[r2SCAN meta-GGA] Ir₄Ga₃Al (space group P4/mmm, tetragonal): perceptual lightness L* = 73, color coordinate a* = 2, CIELAB yellow-blue coordinate b* = 3, chroma (C*ab) = 4
[r2SCAN meta-GGA] Sc₃NiGa₃ (space group C2/m, monoclinic): perceptual lightness L* = 76, color coordinate a* = 0.00, CIELAB yellow-blue coordinate b* = 5, chroma (C*ab) = 5
[r2SCAN meta-GGA] Sc2MgRh2 (space group P4/mbm): perceptual lightness L* = 76, color coordinate a* = -2, CIELAB yellow-blue coordinate b* = 2, chroma (C*ab) = 2
[r2SCAN meta-GGA] Hf2Pd9Sn (space group P4/mmm): perceptual lightness L* = 81, color coordinate a* = -2, CIELAB yellow-blue coordinate b* = -4, chroma (C*ab) = 4
[r2SCAN meta-GGA] La₂RuC₄ (space group Ibam, orthorhombic): perceptual lightness L* = 71, color coordinate a* = -4, CIELAB yellow-blue coordinate b* = 4, chroma (C*ab) = 6
[r2SCAN+rVV10] YGeBi (space group Cmcm, orthorhombic): perceptual lightness L* = 78, color coordinate a* = 3, CIELAB yellow-blue coordinate b* = 1, chroma (C*ab) = 3
[r2SCAN meta-GGA] Mg₂Rh₅Si₂As (space group P4/mbm, tetragonal): perceptual lightness L* = 79, color coordinate a* = -2, CIELAB yellow-blue coordinate b* = 3, chroma (C*ab) = 3
[r2SCAN meta-GGA] BaMg3Zn2 (space group P6/mmm): perceptual lightness L* = 86, color coordinate a* = 1, CIELAB yellow-blue coordinate b* = 0.00, chroma (C*ab) = 1
[r2SCAN meta-GGA] ZrTi₂Co (space group Cmcm, orthorhombic): perceptual lightness L* = 80, color coordinate a* = 0.00, CIELAB yellow-blue coordinate b* = 0.00, chroma (C*ab) = 0.00
[r2SCAN meta-GGA] Ti₃ZnB₄ (space group Pmmm, orthorhombic): perceptual lightness L* = 76, color coordinate a* = 3, CIELAB yellow-blue coordinate b* = 2, chroma (C*ab) = 4
[r2SCAN meta-GGA] YRh₇ (space group Fm3̄m, cubic): perceptual lightness L* = 90, color coordinate a* = 1, CIELAB yellow-blue coordinate b* = 4, chroma (C*ab) = 4
[r2SCAN+rVV10] black As: perceptual lightness L* = 71, color coordinate a* = -1, CIELAB yellow-blue coordinate b* = -3, chroma (C*ab) = 3
[r2SCAN meta-GGA] CaAsN (space group P21/m): perceptual lightness L* = 69, color coordinate a* = -5, CIELAB yellow-blue coordinate b* = 8, chroma (C*ab) = 9
[r2SCAN meta-GGA] Zr₅Mn₄Fe (space group P4/mmm, tetragonal): perceptual lightness L* = 73, color coordinate a* = 2, CIELAB yellow-blue coordinate b* = 2, chroma (C*ab) = 3
[r2SCAN meta-GGA] Mg₅VRh₆ (space group Cmmm, orthorhombic): perceptual lightness L* = 82, color coordinate a* = 0.00, CIELAB yellow-blue coordinate b* = -1, chroma (C*ab) = 1
[r2SCAN meta-GGA] YAu₅ (space group P6̄2m, hexagonal): perceptual lightness L* = 77, color coordinate a* = 0.00, CIELAB yellow-blue coordinate b* = 14, chroma (C*ab) = 14
[r2SCAN meta-GGA] Cu₅ZnSi (space group Cmcm, orthorhombic): perceptual lightness L* = 84, color coordinate a* = -1, CIELAB yellow-blue coordinate b* = 4, chroma (C*ab) = 4
[r2SCAN meta-GGA] MgAu2Ga3 (space group Immm): perceptual lightness L* = 86, color coordinate a* = 0.00, CIELAB yellow-blue coordinate b* = 0.00, chroma (C*ab) = 1
[r2SCAN meta-GGA] SrPdAu11 (space group C2/m): perceptual lightness L* = 80, color coordinate a* = 3, CIELAB yellow-blue coordinate b* = 8, chroma (C*ab) = 9
[r2SCAN meta-GGA] LaMoRuP₂ (space group I4̄m2, tetragonal): perceptual lightness L* = 74, color coordinate a* = 1, CIELAB yellow-blue coordinate b* = -1, chroma (C*ab) = 1
[r2SCAN meta-GGA] BaAg₄Zn₂ (space group I4/mmm, tetragonal): perceptual lightness L* = 86, color coordinate a* = -4, CIELAB yellow-blue coordinate b* = 5, chroma (C*ab) = 6
[r2SCAN meta-GGA] Ca₄YPd₅ (space group P4/mmm, tetragonal): perceptual lightness L* = 84, color coordinate a* = -1, CIELAB yellow-blue coordinate b* = 17, chroma (C*ab) = 17
[r2SCAN meta-GGA] Li₃Pd₃Zn₂ (space group R3m, rhombohedral): perceptual lightness L* = 82, color coordinate a* = 2, CIELAB yellow-blue coordinate b* = 3, chroma (C*ab) = 4
[r2SCAN meta-GGA] Sc2Pd2Ge3 (space group Cmcm): perceptual lightness L* = 76, color coordinate a* = 0.00, CIELAB yellow-blue coordinate b* = 0.00, chroma (C*ab) = 0.00
[r2SCAN+rVV10] Ba₂GaSbN (space group P2₁/m, monoclinic): perceptual lightness L* = 62, color coordinate a* = 1, CIELAB yellow-blue coordinate b* = -5, chroma (C*ab) = 5
[r2SCAN+rVV10] Ca₂LaN (space group P4/nmm, tetragonal): perceptual lightness L* = 76, color coordinate a* = 1, CIELAB yellow-blue coordinate b* = 41, chroma (C*ab) = 41
[r2SCAN meta-GGA] CaAg2 (space group Imma): perceptual lightness L* = 90, color coordinate a* = -1, CIELAB yellow-blue coordinate b* = 2, chroma (C*ab) = 3
[r2SCAN meta-GGA] La₃Ru₄Ga₄ (space group I4̄3m, cubic): perceptual lightness L* = 73, color coordinate a* = 2, CIELAB yellow-blue coordinate b* = -5, chroma (C*ab) = 6
[r2SCAN meta-GGA] Nb₂PdGa (space group P4/mmm, tetragonal): perceptual lightness L* = 80, color coordinate a* = 4, CIELAB yellow-blue coordinate b* = 3, chroma (C*ab) = 5
[r2SCAN meta-GGA] Pd₆GaSn₂ (space group P6̄2m, hexagonal): perceptual lightness L* = 80, color coordinate a* = -5, CIELAB yellow-blue coordinate b* = 2, chroma (C*ab) = 6
[r2SCAN meta-GGA] Y₂Pd₅Sn₂ (space group P4/mmm, tetragonal): perceptual lightness L* = 78, color coordinate a* = 6, CIELAB yellow-blue coordinate b* = 5, chroma (C*ab) = 8
[r2SCAN meta-GGA] HfCu₂Zn (space group P6₃/mmc, hexagonal): perceptual lightness L* = 73, color coordinate a* = -3, CIELAB yellow-blue coordinate b* = -3, chroma (C*ab) = 4